First-principles data

Q: What does r2SCAN+rVV10 give for C12H9ClN2O [P-1]?
A: The ΔHf is -0.1 eV per atom.

Q: What does r2SCAN+rVV10 give for Ga3AsS3 [Cm]?
A: The ΔHf is -0.7 eV per atom.

Q: What does r²SCAN give for Hf2MoC3 [P-3m1, no. 164]?
A: The ΔHf is -0.7 eV per atom.

Task: estimate the r²SCAN result for ZnSbF5 [C2/c, no. 15].
Answer: ΔHf -2.5 eV per atom

Task: estimate the r²SCAN result for CaGa [Cmcm, no. 63] (ISPIN = 1).
Answer: ΔHf -0.5 eV per atom

Q: What does vdW-DF-cx give for Li3BC2 [Cm, no. 8]?
A: The ΔHf is -0.2 eV per atom.

Q: What does DFT-LDA give for Re3SnS4Te4 [R3m, no. 160] (remark: doubtful: it includes the strain energy of another functional's geometry)?
A: The ΔHf is -0.4 eV per atom.

Task: estimate the HSEsol result for BaAl4C2N2 [P42/m, no. 84].
Answer: ΔHf -0.7 eV per atom